Calculated properties

## antiperovskite Mg3AsN in Pm-3m
r2SCAN meta-GGA results
net moment per formula unit: 0.00 μB

## MnNi6Al in Fm-3m
r2SCAN meta-GGA results
net moment per formula unit: 6.26 μB